Calculated properties

| compound | space group | method | result |
|---|---|---|---|
| Sc-Nb-Mn compound ScNbMn2 | P4/mmm, No. 123 | DFT-PBEsol | unit cell volume 58.43 Å³; number of formula units Z 1; volume per atom 14.61 Å³ |
| zinc-blende ZnSe | F-43m | r2SCAN+D3(BJ) | unit cell volume 179.1 Å³; number of atoms in the cell 8 |
| manganese tantalum oxide MnTaO4 | P2_1/c, No. 14 | r2SCAN+U | unit cell volume (12 atoms) 135.7 Å³ |
| rubidium silver platinum fluoride RbAgPtF6 | P312, No. 149 | DFT (LDA) | unit cell volume (Z = 1) 156.5 Å³; volume per atom 17.39 Å³ |